{"compound": "TiTaWMo", "space_group": "F-43m, #216", "system": "Cr(Mo) defect, substitution level 1/8", "method": "hybrid DFT (HSE06)", "D(E) averaged from about 0.4 eV below to about 0.4 eV above EF [states/eV per atom]": 0.881, "near-EF spin polarization [%]": 2.86, "net spin magnetisation per cell [μ_B]": 1.629, "largest single-site spin moment (m_max) [μ_B]": 3.368}
{"compound": "K3Pu3VS8", "space_group": "R-3m", "method": "r2SCAN+rVV10", "local magnetic moment on Pu [μ_B]": 4.51, "local magnetic moment on V [μ_B]": 1.82}
{"compound": "Ra3PbSe4", "space_group": "Cmmm, #65", "method": "r2SCAN+rVV10", "hull distance [meV atom⁻¹]": 34, "cohesive energy [eV per atom]": 4.19, "density ρ [g/cm3]": 6.80, "E_form (SOC) [eV per atom]": -1.793}
{"compound": "Na3LiPu2O6", "space_group": "C2/m", "method": "DFT (r2SCAN)", "hull distance [meV atom⁻¹]": 35, "cohesive energy [eV per atom]": 4.97, "density ρ [g/cm3]": 6.79, "E_form (SOC) [eV per atom]": -2.625}
{"compound": "Cu2CdSiTe2S2", "space_group": "C2, #5", "method": "DFT (r2SCAN)", "remark": "signs depend on the cell's orientation", "Pockels tensor component r12 [pm/V]": -1.11, "Pockels tensor component r61 [pm/V]": -0.74}
{"compound": "CsSi", "space_group": "P-43n, #218", "method": "hybrid DFT (HSE06)", "calculated direct band gap [eV]": 2.13, "calculated energy gap including spin-orbit interaction [eV]": 2.13}
{"compound": "TiTe3", "space_group": "P2_1/m, #11", "method": "r2SCAN+rVV10", "real permittivity ε′ at 633 nm": 8.4, "imaginary dielectric function ε2(633 nm)": 14}
{"compound": "NaTlF4", "space_group": "P3_121, #152", "method": "DFT (r2SCAN)", "remark": "without LO-TO splitting", "top zone-centre optical mode [cm⁻¹]": 455}
{"compound": "Y2MnV3Al4C2", "space_group": "Fmmm, #69", "method": "rMS-RPBEl", "remark": "not the ground state", "D(E) averaged from about 0.4 eV below to about 0.4 eV above EF [states/eV per atom]": 0.494, "near-EF spin polarization [%]": -4.07, "largest single-site spin moment (m_max) [μ_B]": 2.633}
{"compound": "BaMgIn", "space_group": "Pnma, #62", "method": "DFT (r2SCAN)", "Vzz(Ba) [×10²¹ V/m²]": 7.32, "EFG asymmetry (Ba)": 0.31, "magnitude of the Ba quadrupole coupling constant [MHz]": 41.8, "max. NQR freq. (Ba) [MHz]": 21.2, "Vzz(Mg) [×10²¹ V/m²]": 0.23, "EFG asymmetry (Mg)": 0.09}
{"compound": "Cu3Ga7Se12", "space_group": "Cm", "method": "hybrid DFT (HSE06)", "calculated direct band gap [eV]": 0.46, "calculated energy gap including spin-orbit interaction [eV]": 0.45, "calculated direct band gap with SOC [eV]": 0.45}
{"compound": "Pd2Pt8Ge", "space_group": "C2/m", "method": "DFT (r2SCAN)", "optical reflectivity R at 450 nm [%]": 64, "optical reflectivity R at 550 nm [%]": 70, "optical reflectivity R at 633 nm [%]": 71, "optical reflectivity R at 650 nm [%]": 72}
{"compound": "HfTi3Si2", "space_group": "P-3m1, #164", "method": "MACE-MPA-0 (machine-learned potential)", "arithmetic mean of the Voigt and Reuss shear moduli [GPa]": 78.24, "E_VRH [GPa]": 201.0, "elastic stiffness c11 [GPa]": 281.7, "elastic stiffness c12 [GPa]": 138.2, "elastic stiffness c13 [GPa]": 77.71, "elastic stiffness c33 [GPa]": 258.1}
{"compound": "YAgS2", "space_group": "P3m1, #156", "method": "PET-OMAD-S (machine-learned potential)", "arithmetic mean of the Voigt and Reuss shear moduli [GPa]": 21.35, "E_VRH [GPa]": 58.09, "elastic stiffness c11 [GPa]": 112.8, "elastic stiffness c12 [GPa]": 48.70, "elastic stiffness c13 [GPa]": 50.85, "elastic stiffness c33 [GPa]": 98.71}
{"compound": "LiSr2AgO4", "space_group": "P4/mmm, #123", "method": "MACE-MPA-0+D3(BJ) (machine-learned potential)", "remark": "without LO-TO splitting", "top zone-centre optical mode [cm⁻¹]": 550}
{"compound": "La3O2F5", "space_group": "Pnma, #62", "method": "hybrid DFT (HSE06)", "electronic part of the relative permittivity (εel)": 2.94, "optical index n": 1.71, "birefringence": 0.043, "electronic zero-frequency reflectivity R(0)": 0.069, "electronic polarizability [Å³ per formula unit]": 14.5}